GGA-PBEsol run on iridium silicide Ir2Si (space group P-62m) finished: cell volume (Z = 3) = 123.9 Å³